Computed values

[r²SCAN+rVV10 with HSE06 band edges] CdZn3Se4 (space group Amm2), interstitial Se: emission linewidth at 300 K for electron capture by the +1 charge state = 0.31 eV
[r²SCAN] Au8Zn (space group I4/mmm): principal EFG component V_zz at the Zn site = -0.55 ×10²¹ V/m², Zn-site field-gradient asymmetry parameter = 0.00, size of the Zn NMR quadrupolar coupling C_Q = 1.61 MHz, maximum zinc nuclear quadrupole resonance (NQR) frequency = 0.482 MHz
[r²SCAN] hexagonal LaAg2 (space group P6/mmm): visible transmittance T_vis at a film thickness of 10 nm = 41 %, hyperbolic spectral bandwidth Δ(ħω) = 0.00 eV, interband ε_2 averaged over 800–2500 nm = 40
[r²SCAN+rVV10] orthorhombic Ag2SnTe2Se (space group Cmc21), self-trapped electron polaron (remark: no self-trapped carrier was found): trapping energy E_trap = 0.00 eV